Calculated properties

## monoclinic Cs4CuSb2Br12 in C2/m
r2SCAN+rVV10 results
distance to the convex hull: 0.0 meV atom⁻¹
cohesive energy per atom: 2.90 eV per atom
total DOS at the Fermi energy: 0.14 per eV per atom
bare Sommerfeld coefficient: 6.5 mJ/(mol K²)
mass density: 4.64 g cm⁻³
SOC-corrected formation energy: -1.286 eV per atom

## trigonal VSn3S7Se in P3m1, -3% biaxial strain in (0001), no Poisson relaxation
PBEsol+DMFT results
Sommerfeld constant: 45.26 mJ/(mol K²)

## melt-quenched amorphous SiC0.818 (density 2.680 g/cm³)
r2SCAN+rVV10 results
remark: a learned potential made the glass
lattice vibrational entropy at 300 K: 1.42 k_B per atom
zero-point vibrational energy (ZPVE): 93.0 meV atom⁻¹

## tetragonal TiAlSb in P4/nmm
PBEsol+DMFT results
Sommerfeld constant: 7.665 mJ/(mol K²)

## trigonal Ac3MnRe2N8 in P-3m1
r2SCAN results
distance to the convex hull: 1 meV atom⁻¹
cohesive energy per atom: 5.78 eV per atom
total DOS at the Fermi energy: 0.17 per eV per atom
bare Sommerfeld coefficient: 5.6 mJ/(mol K²)
mass density: 9.40 g cm⁻³
SOC-corrected formation energy: -0.967 eV per atom

## cubic Y4Co7Sn6 in Im-3m
r2SCAN results
distance to the convex hull: 144 meV atom⁻¹
cohesive energy per atom: 4.35 eV per atom
total DOS at the Fermi energy: 0.40 per eV per atom
bare Sommerfeld coefficient: 16.1 mJ/(mol K²)
mass density: 7.68 g cm⁻³
SOC-corrected formation energy: -0.284 eV per atom

## tetragonal ScGeNbO6 in P42nm
r2SCAN results
S_vib(50 K): 5.4 J/(mol K)
S_vib(100 K): 27.9 J/(mol K)
S_vib(200 K): 89.1 J/(mol K)
S_vib(298 K): 147.6 J/(mol K)
S_vib(600 K): 279.0 J/(mol K)
S_vib(1000 K): 387.9 J/(mol K)

## hexagonal elemental lead (Pb) in P63/mmc
r2SCAN, harmonic results
r2SCAN ratio of the top to the bottom of the first phonon gap (1 if gapless): 1
phonon zero-point energy computed with the r2SCAN functional: 7.8 meV atom⁻¹
entropy of lattice vibrations at 298 K at the r2SCAN level: 66.2 J/(mol K)
experimental value: Pb (Fm-3m): standard entropy 15.5 cal/(mol K) (298 K, heat capacity integration)

## tetragonal Ba2CrO4 in I4/mmm
PBEsol+DMFT results
Sommerfeld constant: 84.14 mJ/(mol K²)

## Gd2YMg3Rh2Cu in Amm2
r2SCAN results
distance to the convex hull: 5 meV atom⁻¹
cohesive energy per atom: 4.05 eV per atom
total DOS at the Fermi energy: 0.62 per eV per atom
bare Sommerfeld coefficient: 13.23 mJ/(mol K²)
mass density: 6.58 g cm⁻³

## orthorhombic V5Co6Si in Cmmm
PBEsol+DMFT results
Sommerfeld constant: 119.47 mJ/(mol K²)

## trigonal Cs3Ag2PdCl9 in P-3m1
r2SCAN+rVV10 results
distance to the convex hull: 4 meV atom⁻¹
cohesive energy per atom: 3.11 eV per atom
total DOS at the Fermi energy: 0.18 per eV per atom
bare Sommerfeld coefficient: 6.5 mJ/(mol K²)
mass density: 4.40 g cm⁻³

## orthorhombic UTcS3 in Pnma
r2SCAN results
distance to the convex hull: 35 meV atom⁻¹
cohesive energy per atom: 5.40 eV per atom
total DOS at the Fermi energy: 0.45 per eV per atom
bare Sommerfeld coefficient: 5.25 mJ/(mol K²)
mass density: 7.79 g cm⁻³
SOC-corrected formation energy: -1.281 eV per atom

## CaAu8Al4 in I4/mmm
r2SCAN results
distance to the convex hull: 15 meV atom⁻¹
cohesive energy per atom: 3.85 eV per atom
total DOS at the Fermi energy: 0.29 per eV per atom
bare Sommerfeld coefficient: 9.0 mJ/(mol K²)
mass density: 12.44 g cm⁻³
SOC-corrected formation energy: -0.493 eV per atom

## tetragonal NbPd6Te in P4/mmm
r2SCAN results
distance to the convex hull: 49 meV atom⁻¹
cohesive energy per atom: 4.49 eV per atom
total DOS at the Fermi energy: 0.45 per eV per atom
bare Sommerfeld coefficient: 8.48 mJ/(mol K²)
mass density: 11.02 g cm⁻³
SOC-corrected formation energy: -0.326 eV per atom

## melt-quenched amorphous Al14.9Si13.3B12.1O45.4N14.3
r2SCAN+rVV10 results
remark: a learned potential made the glass
lattice vibrational entropy at 300 K: 1.47 k_B per atom
zero-point vibrational energy (ZPVE): 109 meV atom⁻¹

## tetragonal ThPt2Si2 in P4/nmm
r2SCAN results
distance to the convex hull: 0.0 meV atom⁻¹
cohesive energy per atom: 6.52 eV per atom
total DOS at the Fermi energy: 0.29 per eV per atom
bare Sommerfeld coefficient: 3.45 mJ/(mol K²)
mass density: 12.56 g cm⁻³
SOC-corrected formation energy: -1.185 eV per atom

## tetragonal MgTaNi2 in P4/mmm
PBEsol+DMFT results
Sommerfeld constant: 4.916 mJ/(mol K²)

## trigonal CoNi2In3 in P-3m1
PBEsol+DMFT results
Sommerfeld constant: 19.770 mJ/(mol K²)

## tetragonal FeGeOTe in P4/nmm
r2SCAN results
distance to the convex hull: 217 meV atom⁻¹
cohesive energy per atom: 3.96 eV per atom
total DOS at the Fermi energy: 0.25 per eV per atom
bare Sommerfeld coefficient: 2.32 mJ/(mol K²)
mass density: 6.18 g cm⁻³
SOC-corrected formation energy: -0.537 eV per atom

## trigonal CaCd2Sb2 in P-3m1
PET-OMAD-S (machine-learned potential) results
S_298.15: 226.70 J/(mol K)

## orthorhombic MgVB3 in Cmcm
r2SCAN results
distance to the convex hull: 94 meV atom⁻¹
cohesive energy per atom: 5.44 eV per atom
total DOS at the Fermi energy: 0.15 per eV per atom
bare Sommerfeld coefficient: 1.75 mJ/(mol K²)
mass density: 3.83 g cm⁻³

## trigonal HfNb3C2As2 in P3m1
r2SCAN results
distance to the convex hull: 4 meV atom⁻¹
cohesive energy per atom: 6.68 eV per atom
total DOS at the Fermi energy: 0.24 per eV per atom
bare Sommerfeld coefficient: 4.56 mJ/(mol K²)
mass density: 8.93 g cm⁻³
SOC-corrected formation energy: -0.856 eV per atom

## M'-lutetium orthotantalate (LuTaO4)
PET-OMAD-S (machine-learned potential) results
remark: doubtful: this method may have relaxed the cell to another structure than the given one
orientation-averaged linear thermal expansion coefficient α_L(300 K): 6.745 ×10⁻⁶ K⁻¹
Grüneisen constant γ at 300 K: 0.872
Cp (300 K): 119.34 J/(mol K)
S_298.15: 136.44 J/(mol K)

## La6RuPdPt2 in R3
r2SCAN results
distance to the convex hull: 66 meV atom⁻¹
cohesive energy per atom: 5.27 eV per atom
total DOS at the Fermi energy: 0.78 per eV per atom
bare Sommerfeld coefficient: 18.4 mJ/(mol K²)
mass density: 7.74 g cm⁻³
SOC-corrected formation energy: -0.716 eV per atom

## SrCo2GeN in Cmcm, (100) surface, 3.9 Å film
PBEsol+DMFT results
Sommerfeld constant: 24.285 mJ/(mol K²)

## hexagonal TiTaAlN in P-6m2
PBEsol+DMFT results
Sommerfeld constant: 4.464 mJ/(mol K²)

## tetragonal Y3Ru2Zn in P4/mmm
PBEsol+DMFT results
remark: doubtful: the k-mesh, or the interpolation on it, may be too coarse
Sommerfeld constant: 10.914 mJ/(mol K²)

## orthorhombic Y4Ni3Ir in Pmm2
r2SCAN results
distance to the convex hull: 17 meV atom⁻¹
cohesive energy per atom: 5.20 eV per atom
total DOS at the Fermi energy: 0.70 per eV per atom
bare Sommerfeld coefficient: 13.28 mJ/(mol K²)
mass density: 7.33 g cm⁻³
SOC-corrected formation energy: -0.503 eV per atom

## monoclinic Ba2GaSnAs in P21/m
r2SCAN+rVV10 results
S_vib(50 K): 43.5 J/(mol K)
S_vib(100 K): 103.0 J/(mol K)
S_vib(200 K): 180.0 J/(mol K)
S_vib(298 K): 228.0 J/(mol K)
S_vib(600 K): 314.0 J/(mol K)
S_vib(1000 K): 377.5 J/(mol K)

## orthorhombic Ba3Pt4As4 in Immm
r2SCAN results
distance to the convex hull: 56 meV atom⁻¹
cohesive energy per atom: 4.66 eV per atom
total DOS at the Fermi energy: 0.36 per eV per atom
bare Sommerfeld coefficient: 9.2 mJ/(mol K²)
mass density: 9.42 g cm⁻³
SOC-corrected formation energy: -0.966 eV per atom

## tetragonal Cs2PbSi in I-42d, temperature: 300
self-consistent phonons (a learned potential corrected by r2SCAN, on DFT's structure as the potential relaxed it when warm) results
S_vib (300 K, SCPH, r2SCAN-corrected MLIP): 215.6 J/(mol K)
onset temperature of phonon stability (SCPH, ML potential corrected to r²SCAN): 0.0 K
lattice anharmonicity σ at 300 K (SCPH with an r²SCAN-corrected force field, zero-point effects omitted): 0.28